Calculated properties

r²SCAN+rVV10 gives MgSb<sub>2</sub>Se<sub>4</sub> (space group C2/m) a Mg–Se nearest-neighbor distance of 2.71 Å and a Sb–Se nearest-neighbor distance of 2.74 Å. r²SCAN+rVV10 predicts that CsLaSeS (space group R3m) has a La–S nearest-neighbor distance of 2.92 Å, a La–Se nearest-neighbor distance of 3.02 Å and a Cs–S nearest-neighbor distance of 3.56 Å. r²SCAN+U predicts that Y<sub>6</sub>PuO<sub>12</sub> (space group R-3) has a Pu–O nearest-neighbor distance of 2.07 Å and an Y–O nearest-neighbor distance of 2.21 Å. r²SCAN+rVV10 gives K<sub>3</sub>Au<sub>3</sub>Bi<sub>2</sub> (space group R-3m) an Au–Bi nearest-neighbor distance of 2.78 Å, a closest K–K contact distance of 3.38 Å and a K–Bi nearest-neighbor distance of 3.50 Å. r²SCAN+rVV10 predicts that RbKAgBr<sub>3</sub> (space group P2<sub>1</sub>/m) has an Ag–Br nearest-neighbor distance of 2.66 Å, a K–Br nearest-neighbor distance of 3.18 Å and a Rb–Br nearest-neighbor distance of 3.34 Å. r²SCAN predicts that Ti<sub>4</sub>CrCo<sub>10</sub>Ge<sub>5</sub> (space group R-3m) has a Co–Ge nearest-neighbor distance of 2.46 Å, a Ti–Co nearest-neighbor distance of 2.46 Å and a Cr–Co nearest-neighbor distance of 2.49 Å. r²SCAN gives VCr<sub>5</sub>Si<sub>2</sub> (space group P-4m2) a closest Cr–Cr contact distance of 2.25 Å, a V–Cr nearest-neighbor distance of 2.26 Å and a Cr–Si nearest-neighbor distance of 2.52 Å. r²SCAN+rVV10 predicts that Ba<sub>6</sub>ZrS<sub>8</sub> (space group Fm-3m) has a Zr–S nearest-neighbor distance of 2.63 Å and a Ba–S nearest-neighbor distance of 3.13 Å. r²SCAN gives Rh<sub>4</sub>Pt<sub>3</sub>Sn (space group C2/m) a Rh–Pt nearest-neighbor distance of 2.72 Å and a Rh–Sn nearest-neighbor distance of 2.76 Å. r²SCAN+rVV10 predicts that RbSnCl<sub>2</sub>F (space group P2<sub>1</sub>/m) has a Sn–F nearest-neighbor distance of 2.04 Å, a Sn–Cl nearest-neighbor distance of 2.83 Å and a Rb–F nearest-neighbor distance of 2.84 Å. r²SCAN+rVV10 predicts that Eu(NH3)2Br2 (space group C2/m) has a N–H nearest-neighbor distance of 1.02 Å, a H–Br nearest-neighbor distance of 2.59 Å and a Eu–N nearest-neighbor distance of 2.63 Å. r²SCAN predicts that MgZrPt<sub>2</sub>Al<sub>2</sub> (space group P-3m1) has a Pt–Al nearest-neighbor distance of 2.54 Å, a Mg–Al nearest-neighbor distance of 2.84 Å and a Zr–Pt nearest-neighbor distance of 2.95 Å. r²SCAN gives ScCoRh2B (space group P4/mmm) a Co–B nearest-neighbor distance of 1.95 Å, a Rh–B nearest-neighbor distance of 2.05 Å and a Sc–Rh nearest-neighbor distance of 2.82 Å. r²SCAN gives CsScH₂As₂O₈ (space group P2₁/c) a H–O nearest-neighbor distance of 0.98 Å, an As–O nearest-neighbor distance of 1.66 Å, a Sc–O nearest-neighbor distance of 2.07 Å and a Cs–O nearest-neighbor distance of 3.05 Å. r²SCAN+rVV10 gives K<sub>3</sub>LaTh<sub>2</sub>Te<sub>6</sub> (space group C2/m) a Th–Te nearest-neighbor distance of 3.17 Å, a La–Te nearest-neighbor distance of 3.24 Å and a K–Te nearest-neighbor distance of 3.42 Å. r²SCAN+U predicts that Ac2ZnCoO6 (space group Fm-3m) has a Co–O nearest-neighbor distance of 1.89 Å, a Zn–O nearest-neighbor distance of 2.03 Å and an Ac–O nearest-neighbor distance of 2.77 Å.